Calculated properties

Crystal; Symmetry; Functional; Remark; Result
CsClF₂; #12; r2SCAN meta-GGA; -; volume of the conventional unit cell (8 atoms) 228.0 Å³
BaIrZn₂; #63; r2SCAN meta-GGA; -; "volume of the conventional unit cell (16 atoms) 368.6 Å³; volume per atom 23.04 Å³"
hcp Pd; P63/mmc; DFT (PBE); -; volume of the conventional unit cell (2 atoms) 30.76 Å³
FrOsF₆; #148; r2SCAN meta-GGA; -; "volume of the conventional unit cell (hexagonal axes, Z = 3) 449.3 Å³; volume per atom 18.72 Å³"
CaMgBiCl; R-3m; DFT-LDA; -; "volume of the conventional unit cell (hexagonal axes) 639.3 Å³; number of formula units Z 6"
B₄P₃Sb; #156; PET-OMat-S (machine-learned potential); -; volume of the conventional unit cell (Z = 1) 106.8 Å³
SnO2; P3221; MS2; -; "volume of the conventional unit cell 149.2 Å³; number of atoms in the cell 9; volume per atom 16.58 Å³"
KYCo₂O₅; #123; r2SCAN+U+rVV10; -; "volume of the conventional unit cell 108.1 Å³; number of atoms in the cell 9"
AuCrF₃; #8; r2SCAN+U; -; volume of the conventional unit cell (160 atoms) 2355 Å³
MgRuNiAl; #216; PET-OMat-S (machine-learned potential); -; volume of the conventional unit cell (16 atoms) 216.3 Å³
ZrGaAl; #51; r2SCAN meta-GGA; -; "volume of the conventional unit cell (Z = 2) 107.5 Å³; volume per atom 17.92 Å³"
Gd₃Ir₂Te; #31; r2SCAN+rVV10; -; "volume of the conventional unit cell 291.7 Å³; number of atoms in the cell 12"
TaPtAl; #107; SOGGA; -; volume of the conventional unit cell (6 atoms) 91.43 Å³
TiSe₂; #136; GFN1-xTB (tight binding); doubtful: it relaxed to a cell whose proportions differ from the given one's by over 8%; volume of the conventional unit cell (Z = 2) 126.5 Å³
Fr₂WBr₆; #225; DFT (PBEsol); -; "volume of the conventional unit cell (Z = 4) 1221 Å³; volume per atom 33.91 Å³"
Fr₂NaAsBr₆; #225; r2SCAN meta-GGA; -; "volume of the conventional unit cell (40 atoms) 1398 Å³; volume per atom 34.94 Å³"
NaZnP; #194; rev-vdW-DF2; -; volume of the conventional unit cell (6 atoms) 119.9 Å³
Hf₂TiTe₆; #164; HSE06+D3(BJ); -; volume of the conventional unit cell (9 atoms) 240.6 Å³
Zr2Al3; Fdd2; r2SCAN meta-GGA; -; volume of the conventional unit cell (Z = 8) 744.6 Å³
Zr₅NiZn₄; #123; r2SCAN+rVV10; -; "volume of the conventional unit cell 177.5 Å³; number of formula units Z 1"
Sr₂Ca₂Cu(PO₄)₃; #82; r2SCAN meta-GGA; -; volume of the conventional unit cell (80 atoms) 1098 Å³
Ti3AsSe3; P63/m; r2SCAN meta-GGA; -; "volume of the conventional unit cell 308.0 Å³; number of formula units Z 2; volume per atom 22.00 Å³"
CaIn₂Al₂; #44; DFT (PBEsol); -; "volume of the conventional unit cell 239.2 Å³; number of formula units Z 2; volume per atom 23.92 Å³"
TaNbSn; #107; r2SCAN+SOC; -; "volume of the conventional unit cell 114.2 Å³; number of formula units Z 2"
KLuS2; R-3m; vdW-DF; -; "volume of the conventional unit cell (hexagonal axes, 12 atoms) 311.5 Å³; volume per atom 25.96 Å³"
BeCN₂; #8; r2SCAN+rVV10; -; "volume of the conventional unit cell (Z = 2) 70.96 Å³; volume per atom 8.870 Å³"
Pb₈Bi₄I₃Br; #166; PET-MAD-S 1.6 (machine-learned potential); -; "volume of the conventional unit cell (hexagonal axes) 1811 Å³; number of formula units Z 3"
Sc₅MnPd₄; #123; r2SCAN meta-GGA; -; "volume of the conventional unit cell 181.3 Å³; number of atoms in the cell 10"
Sn₄PtS₁₀; #164; rev-vdW-DF2; -; "volume of the conventional unit cell 330.2 Å³; number of atoms in the cell 15; volume per atom 22.01 Å³"
YLiS₂; #10; DFT (PBEsol); -; "volume of the conventional unit cell 171.3 Å³; number of formula units Z 2; volume per atom 21.41 Å³"
CoPdNiSi₆; #156; MACE-MPA-0 (machine-learned potential); -; "volume of the conventional unit cell 127.7 Å³; number of formula units Z 1"
TaSiTeI₇; #12; r2SCAN+D4; -; volume of the conventional unit cell (Z = 4) 1593 Å³